Simulation summary

## BeCd3SeTe3 (#160)
r²SCAN results
unit cell volume (hexagonal axes, Z = 3): 736.7 Å³

## HgSbAs (#160)
GGA-PBEsol results
unit cell volume (hexagonal axes, 9 atoms): 231.8 Å³
volume per atom: 25.76 Å³

## Mg4SiGe (#123)
GGA-PBEsol results
volume of the unit cell: 127.4 Å³
number of formula units Z: 1

## Li5Mn3F12 (#1)
r2SCAN+U results
volume of the unit cell: 211.4 Å³
number of atoms in the cell: 20

## rock-salt LaS (Fm-3m)
rev-vdW-DF2 results
unit-cell volume (Z = 4): 200.1 Å³

## ordered Cd0.5Hg0.5Se (#8)
Stillinger-Weber (force field) results
cell volume (16 atoms): 446.6 Å³

## lead(IV) sulfide (#58)
MACE-MPA-0 (machine-learned potential) results
unit-cell volume (Z = 2): 171.3 Å³
volume per atom: 28.55 Å³

## B1 aluminum nitride
r²SCAN results
unit-cell volume (8 atoms): 65.68 Å³
volume per atom: 8.210 Å³